lithium tetrabromopalladate (Li2PdBr4) [Cmce], start: HSE06 by G0W0@HSE06 (with r2SCAN's spin-orbit coupling added) => min. Eg^dir (G0W0+SOC, HSE06 start) 2.78 eV, smallest vertical gap relative to the band gap Eg, both from HSE06-based G₀W₀ with spin-orbit effects included 0.00 eV